First-principles data

According to r2SCAN+U, Cu5MgO8 (I-4m2) has a volume of 10.1 Å³ per atom.